First-principles data

Crystal & Method & Remark & Hole injection barrier [eV] \\
\hline
Sb3La on amorphous HfO2 & r2SCAN with HSE06 band edges & a learned potential made the glass; doubtful & 4.118 \\
Cu(110) (Fm$\bar{3}$m) contact to TlBiS$_{2}$(0001) (R$\bar{3}$m) & r2SCAN+rVV10 with HSE06 band edges & this method failed a lab check: a barrier's change between two metals on one substrate & 0.573 \\